G₀W₀@r2SCAN (with r2SCAN's spin-orbit coupling added) run on orthorhombic ZnBeBr4 [I222] finished: calculated lowest direct energy gap at the G0W0 level including spin–orbit interaction = 6.57 eV, calculated ΔE_g (direct minus fundamental, SOC-corrected G0W0) = 0.00 eV
G₀W₀@r2SCAN (with r2SCAN's spin-orbit coupling added) run on rhombohedral Sr2NH [R-3m] finished: calculated lowest direct energy gap at the G0W0 level including spin–orbit interaction = 2.98 eV, calculated ΔE_g (direct minus fundamental, SOC-corrected G0W0) = 0.00 eV
G₀W₀@r2SCAN (with r2SCAN's spin-orbit coupling added) run on tetragonal Sr2BiH [P4/nmm] finished: calculated lowest direct energy gap at the G0W0 level including spin–orbit interaction = 1.65 eV, calculated ΔE_g (direct minus fundamental, SOC-corrected G0W0) = 0.40 eV
G₀W₀@r2SCAN (with r2SCAN's spin-orbit coupling added) run on rhombohedral CsGeAs3O6 [R3] finished: calculated lowest direct energy gap at the G0W0 level including spin–orbit interaction = 5.55 eV, calculated ΔE_g (direct minus fundamental, SOC-corrected G0W0) = 0.05 eV
G₀W₀@r2SCAN (with r2SCAN's spin-orbit coupling added) run on cubic Cs2PoI6 [Fm-3m] finished: calculated lowest direct energy gap at the G0W0 level including spin–orbit interaction = 2.33 eV, calculated ΔE_g (direct minus fundamental, SOC-corrected G0W0) = 0.10 eV
G₀W₀@r2SCAN (with r2SCAN's spin-orbit coupling added) run on rhombohedral RaBaNH [R-3m] finished: calculated lowest direct energy gap at the G0W0 level including spin–orbit interaction = 2.22 eV, calculated ΔE_g (direct minus fundamental, SOC-corrected G0W0) = 0.05 eV
G₀W₀@r2SCAN (with r2SCAN's spin-orbit coupling added) run on orthorhombic NbNS [Pmmn] finished: calculated lowest direct energy gap at the G0W0 level including spin–orbit interaction = 1.01 eV, calculated ΔE_g (direct minus fundamental, SOC-corrected G0W0) = 0.00 eV
G₀W₀@r2SCAN (with r2SCAN's spin-orbit coupling added) run on trigonal HgAsO3 [P-31m] finished: calculated lowest direct energy gap at the G0W0 level including spin–orbit interaction = 3.60 eV, calculated ΔE_g (direct minus fundamental, SOC-corrected G0W0) = 0.24 eV